compound	space group	theory	remark	electron band mass [m_e]
chalcopyrite GaLiSe2	-	r2SCAN+rVV10, without spin-orbit coupling, over all directions	-	0.29
RbTlSe2	I4/mcm	r2SCAN+rVV10	-	0.38
FeFrF6	R-3	SCAN+rVV10	doubtful	5.78
TaRbCl6	C2/m	GGA-PBEsol	doubtful: it relaxed to a cell whose proportions differ from the given one's by over 8%	1.57